r2SCAN predicts that a (102) slab of InBa₂O₃F (P4/nmm, tetragonal) (top layer O, then In (out of InO), half a plane of Ba, O, O (out of InO) and F, from the bulk band edges) has a surface ionization energy of 3.7 eV.